Calculated properties

* Y$_{3}$SiC (space group Pm$\bar{3}$m), with the lattice vectors of Sc$_{3}$SiC: DFT-LDA density of states within about 0.2 eV of the Fermi level 0.322 states/eV per atom
* WMo5 (space group C2/m): DFT (PBEsol) (remark: doubtful: the average over energy may be far from the value at the Fermi level itself, and can even change the other way) density of states within about 0.2 eV of the Fermi level 0.592 states/eV per atom
* Hf3ZrP4 (space group P3m1): BEEF-vdW density of states within about 0.2 eV of the Fermi level 0.275 states/eV per atom
* SrMg$_{6}$Al$_{2}$ (space group P4/mmm), under biaxial strain of -0.75% in the (001) plane: DFT-LDA (remark: doubtful) density of states within about 0.2 eV of the Fermi level 0.398 states/eV per atom
* LaPdSn2Si (space group I4mm): HSE06 hybrid DFT density of states within about 0.2 eV of the Fermi level 0.215 states/eV per atom
* ZrHfSe$_{2}$Te$_{2}$ (space group P2/m): vdW-DF3-opt2 density of states within about 0.2 eV of the Fermi level 0.185 states/eV per atom
* TiAgZnIn (110) (space group P4mm), film thickness 8.4 Å: DFT (PBEsol) density of states within about 0.2 eV of the Fermi level 0.724 states/eV per atom
* LaNiAl (space group P4/nmm): DFT-LDA density of states within about 0.2 eV of the Fermi level 0.653 states/eV per atom
* MoIr (110) (space group P4/mmm), film thickness 3.9 Å: r2SCAN meta-GGA (remark: doubtful) density of states within about 0.2 eV of the Fermi level 0.960 states/eV per atom
* BaLaAg$_{2}$Sn$_{2}$ (space group P$\bar{3}$m1): WC density of states within about 0.2 eV of the Fermi level 0.408 states/eV per atom
* MgCuTe$_{2}$ (space group Amm2), with the lattice vectors of MgAgTe$_{2}$: DFT (PBEsol) density of states within about 0.2 eV of the Fermi level 0.494 states/eV per atom, mean Fermi velocity 4.458 10⁵ m/s, Drude plasma energy (mean over directions) 3.520 eV, resistivity times mean free path, ρλ (mean over directions) 20.76 10⁻¹⁶ Ω m²
* Ti$_{4}$AgAl$_{3}$ (space group I4/mmm): LDA (VWN) density of states within about 0.2 eV of the Fermi level 0.895 states/eV per atom
* HfZr$_{3}$Si$_{2}$Ge$_{2}$ (space group Pm): LAK density of states within about 0.2 eV of the Fermi level 0.229 states/eV per atom
* Ca2SiAl (space group Cmcm), on the lattice of Ca2GaAl: HSE06 hybrid DFT density of states within about 0.2 eV of the Fermi level 0.450 states/eV per atom
* PrMnGe (100) (space group P4/nmm), film thickness 8.0 Å: DFT (PBEsol) density of states within about 0.2 eV of the Fermi level 2.587 states/eV per atom, spin polarisation near the Fermi level 64.65 %, largest spin moment on one atom 2.168 μB
* MgZr$_{4}$N$_{5}$ (space group Immm), +3% equibiaxial strain in (001), other strain components zero: DFT (PBEsol) density of states within about 0.2 eV of the Fermi level 0.263 states/eV per atom, energy relative to the unstrained cell 36.33 meV/atom, mean in-plane stress, positive in tension 15.69 GPa